Calculated properties

CuZn3 (space group P63/mmc) by r²SCAN => 3d-projected local density of states at the Fermi level per eV per copper atom 0.058, 3d-projected local density of states at the Fermi level per eV per zinc atom 0.005
Sc$_{3}$RhCu$_{2}$ (space group #164) by r²SCAN => 3d-projected local density of states at the Fermi level per eV per scandium atom 0.69, 4d-projected local density of states at the Fermi level per eV per rhodium atom 0.25, 3d-projected local density of states at the Fermi level per eV per copper atom 0.12
CeAuZn (space group #62) by r²SCAN => 5d-projected local density of states at the Fermi level per eV per cerium atom 0.70, 4f-projected local density of states at the Fermi level per eV per cerium atom 0.48, 5d-projected local density of states at the Fermi level per eV per gold atom 0.043, 3d-projected local density of states at the Fermi level per eV per zinc atom 0.005
Ca$_{3}$LaMg$_{2}$ (space group #26) by r²SCAN => 3d-projected local density of states at the Fermi level per eV per calcium atom 0.86, 5d-projected local density of states at the Fermi level per eV per lanthanum atom 1.94, 4f-projected local density of states at the Fermi level per eV per lanthanum atom 0.13
In$_{3}$Ga$_{2}$Sn$_{3}$ (space group #71) by r²SCAN => 5s-projected local density of states at the Fermi level per eV per indium atom 0.15, 5p-projected local density of states at the Fermi level per eV per indium atom 0.26, 4s-projected local density of states at the Fermi level per eV per gallium atom 0.11, 4p-projected local density of states at the Fermi level per eV per gallium atom 0.31, 5s-projected local density of states at the Fermi level per eV per tin atom 0.086, 5p-projected local density of states at the Fermi level per eV per tin atom 0.45
Sr$_{2}$BiSnSe$_{5}$ (space group #36) by r2SCAN+rVV10 => 4d-projected local density of states at the Fermi level per eV per strontium atom 0.039, 6s-projected local density of states at the Fermi level per eV per bismuth atom 0.002, 6p-projected local density of states at the Fermi level per eV per bismuth atom 0.36, 5s-projected local density of states at the Fermi level per eV per tin atom 0.24, 5p-projected local density of states at the Fermi level per eV per tin atom 0.069, 4p-projected local density of states at the Fermi level per eV per selenium atom 0.10
Y2CSb (space group P63/mmc) by r²SCAN => 4d-projected local density of states at the Fermi level per eV per yttrium atom 0.30, 2p-projected local density of states at the Fermi level per eV per carbon atom 0.023, 5s-projected local density of states at the Fermi level per eV per antimony atom 0.009, 5p-projected local density of states at the Fermi level per eV per antimony atom 0.44
MgZn10Ga2 (space group Fmmm) by r²SCAN => 3d-projected local density of states at the Fermi level per eV per zinc atom 0.008, 4s-projected local density of states at the Fermi level per eV per gallium atom 0.099, 4p-projected local density of states at the Fermi level per eV per gallium atom 0.24